Calculated properties

When SrTi(PO₄)₂ [C2/c, monoclinic] (for T = 300 K) is calculated with r2SCAN meta-GGA, the 50% thermal conductivity accumulation frequency at 100 nm grain size is 79 cm^-1 and the 90% thermal conductivity accumulation frequency at 100 nm grain size is 393 cm^-1.